According to vdW-DF, ZrVS4 in P-6m2 (remark: doubtful; another spin order may be lower) has a total magnetic moment per formula unit of 0.99 μB.